formula & symmetry & method & result \\
\hline
cubic Os3Ta & No. 221 & r2SCAN meta-GGA & conventional cell volume 59.60 Å³; number of atoms in the cell 4 \\
monoclinic LiNb2O5 & No. 10 & SevenNet-l3i5 (machine-learned potential) & conventional cell volume 101.7 Å³; number of formula units Z 1 \\
tetragonal Al9Co2La & No. 141 & r2SCAN meta-GGA & conventional cell volume (48 atoms) 762.7 Å³ \\
tetragonal As2Ga3P & No. 119 & PET-OMat-S (machine-learned potential) & conventional cell volume (12 atoms) 273.6 Å³; volume per atom 22.80 Å³ \\
orthorhombic O5Pb3Zr & No. 29 & r2SCAN+rVV10 & conventional cell volume (Z = 8) 1233 Å³ \\
orthorhombic BCr3O6 & No. 62 & HSE06 hybrid DFT & conventional cell volume 364.8 Å³; number of atoms in the cell 40 \\
monoclinic MnRuSi2 & No. 4 & MACE-MPA-0 (machine-learned potential) & conventional cell volume 100.1 Å³; number of atoms in the cell 8 \\
Y2RuO7 & P4/mbm & r2SCAN+rVV10 & conventional cell volume 247.6 Å³; number of atoms in the cell 20; volume per atom 12.38 Å³ \\
cubic CaSn3Te4 & No. 221 & r2SCAN meta-GGA & conventional cell volume (8 atoms) 260.1 Å³; volume per atom 32.51 Å³ \\
Th3P4-type La3Te4 & - & optB88-vdW & conventional cell volume (28 atoms) 910.8 Å³ \\
orthorhombic ordered PbS0.25Se0.75 & No. 65 & r2SCAN meta-GGA & conventional cell volume (16 atoms) 460.2 Å³ \\
trigonal CoPdRu & No. 156 & DFT (PBEsol) & conventional cell volume 77.72 Å³; number of atoms in the cell 6; volume per atom 12.95 Å³ \\
monoclinic Cr3O8Zn2 & No. 12 & MACE-MPA-0 (machine-learned potential) & conventional cell volume (26 atoms) 287.6 Å³; volume per atom 11.06 Å³ \\
orthorhombic Hf2MoNb2Ta & No. 74 & PET-OMat-S (machine-learned potential) & conventional cell volume (24 atoms) 459.0 Å³; volume per atom 19.13 Å³ \\
Ge3Si & P-4m2 & Tersoff (force field) & conventional cell volume 87.74 Å³; number of formula units Z 1 \\
monoclinic C6F6 & No. 14 & PET-MAD-S 1.6+D3(BJ) (machine-learned potential) & conventional cell volume 288.1 Å³; number of formula units Z 2 \\